Computed values

Crystal & Symmetry & Method & Result \\
\hline
GeP2Zn & P-4m2 & vdW-DF-cx & conventional cell volume (4 atoms) 79.46 Å³; volume per atom 19.87 Å³ \\
Bi3SbS6 & R3m & SevenNet-0+D3(BJ) (machine-learned potential) & volume of the conventional unit cell (hexagonal axes, Z = 3) 749.7 Å³ \\
CoGeHo & Pnma & DFT-r2SCAN & unit-cell volume 208.1 Å³; number of formula units Z 4; volume per atom 17.34 Å³ \\
Ag2HgSiO4 & Fmm2 & DFT-r2SCAN & unit cell volume 459.8 Å³; number of formula units Z 4 \\